Computed values

cubic NiPRu [F-43m] by DFT-HSE06 -> volume 13 Å^3/atom
monoclinic BiS6Sc2Tl3 [C2/m] by r²SCAN shifted to the HSE06 gap -> index of refraction for b-polarized light (589 nm) 3.44, index of refraction at 589 nm along a principal axis tilted 41° from a 3.45, refractive index at 589 nm at 24° to the c axis 3.50
orthorhombic BrCl6Rb3 [Pbam] by r²SCAN+rVV10 -> shortest Br–Cl distance 2.41 Å, closest Cl–Cl contact distance 3.10 Å, shortest Rb–Cl distance 3.30 Å
non-crystalline Hf29.7Zr3.7O66.7 by r²SCAN+rVV10 (remark: a learned potential made the glass) -> dens. 9.023 g/cm3, Young's modulus (Y) 148.822 GPa, avg. CN of cations 6.460, average bond length 2.111 Å, formation energy per atom -3.714 eV atom⁻¹
hexagonal CuHf4N2S [P-6m2] by r²SCAN+SOC -> density of states N(E) averaged over approximately EF ± 0.2 eV 0.367 states/eV per atom
tetragonal Au2CdSe4Si [I-42m] by DFT (LDA) -> wavenumber of the lowest-lying optical phonon at the Brillouin zone centre (negative if imaginary) -32.91 cm^-1
La2MgHfO6 [R-3] by DFT-r2SCAN -> me* in the ab plane 4.8 m_0, electron effective mass me* along the c direction 2.9 m_0
orthorhombic In2O5Sr2 [Pbcm] by DFT-HSE06 -> calculated band gap 3.1 eV
rhombohedral CaMgSe2 [R-3m], lanthanum-for-calcium substitution, growth conditions most conducive to defect formation by r²SCAN with HSE06 band edges (remark: further charges may be stable) -> charge-state +1 formation energy (EF at the VB maximum) -1.93 eV, charge-state -1 formation energy (EF at the VB maximum) 4.46 eV, charge-state -2 formation energy (EF at the VB maximum) 8.14 eV
rhombohedral Al2LiY4Zn [R-3m] by DFT-r2SCAN -> volume 24 Å^3/atom
orthorhombic SbSe3Y4 [Cmmm] by r²SCAN+rVV10 -> wavelength of the dip in reflectivity 540 nm, reflectance at the dip 19 %
monoclinic O5Sn2W [P2_1/c], electron carriers by r²SCAN+SOC -> S (900 K, doping 1e+18 cm⁻³) -708 uV/K, S (900 K, doping 1e+19 cm⁻³) -509 uV/K, S (900 K, doping 1e+20 cm⁻³) -311 uV/K, S (900 K, doping 1e+21 cm⁻³) -116 uV/K
rhombohedral AlAsSZn [R3m] by r²SCAN+SOC -> thermopower S (undoped, a direction, 900 K) -334 uV/K, thermopower S (undoped, c direction, 900 K) -952 uV/K
hexagonal As4CaCo3Rh3 [P-6m2] by DFT-r2SCAN -> formation enthalpy -0.5 eV atom⁻¹
rocksalt zirconium(III) nitride, diffusion of zirconium-site vanadium via zirconium vacancies by DFT-r2SCAN (remark: The lowest form has the vacancy as far from the guest as the definition allows, so they may repel, and be kept together only by the definition) -> migration barrier for 3D diffusion 3.90 eV, highest TS energy among impurity hops 3.16 eV
monoclinic C5Ta2Ti4 [C2/m] by DFT-r2SCAN -> L* value 75, redness (a*) 1, CIELAB b* 5, chroma C* 5